Ti3NbC4 in P-43m / SevenNet-l3i5 (machine-learned potential) / volume of the conventional unit cell (Z = 1) 108.1 Å³ / volume per atom 13.51 Å³